We ran DFT-HSE06 on strontium bismuth oxide (Sr₃BiO₆) (P2₁/c) and found that its calculated electronic band gap is 0.2 eV.

When Sr2Ni4Ga3Ge (P-4m2) is calculated with DFT-r2SCAN, the PDOS(EF) of strontium 4d orbitals per eV per atom of Sr is 0.39, the PDOS(EF) of nickel 3d orbitals per eV per atom of Ni is 0.64, the PDOS(EF) of gallium 4s orbitals per eV per atom of Ga is 0.064, the PDOS(EF) of gallium 4p orbitals per eV per atom of Ga is 0.42, the PDOS(EF) of germanium 4s orbitals per eV per atom of Ge is 0.027 and the PDOS(EF) of germanium 4p orbitals per eV per atom of Ge is 0.54.

We ran r2SCAN+D3(BJ)-ATM on barium strontium chloride (Ba₂SrCl₆) (P-62m) (shear strain of +3% between the [1-100] and [0001] directions) and found that its εs is 9.

We ran DFT-r2SCAN on Ta₃Ir₃Cu₄ intermetallic (P3m1) and found that its ΔEf is 0.1 eV per atom.

When potassium thallium indium bromide (K₂TlInBr₄) (P2/m) is calculated with r2SCAN+SOC, the ΔEf is -1.5 eV per atom.

When S incorporated on the Cl sublattice (S_Cl) in UO₂Cl₂ (Pnma) (μi fixed by the host's decomposition phases) is calculated with r2SCAN with HSE06 band edges, the E_form (EF at midgap) is 2.42 eV.

We ran vdW-DF3-opt2 on TiCoAl₄ intermetallic (Amm2) and found that its density of electronic states g(E) within roughly 0.2 eV on either side of the Fermi level is 0.580 states/eV per atom.

We ran HSE06 + SOC on the junction between Al0.3125In0.6875Sb and Al0.5In0.5Sb, (110) orientation, at the in-plane lattice constant of Al0.5In0.5Sb and found that its CBO (Al0.5In0.5Sb relative to Al0.3125In0.6875Sb) is 0.164 eV, its VBO (Al0.3125In0.6875Sb relative to Al0.5In0.5Sb) is 0.153 eV, its calculated Eg(In₀.₆₈₇₅Al₀.₃₁₂₅Sb) is 0.682 eV and its calculated Eg(In₀.₅Al₀.₅Sb) is 0.999 eV.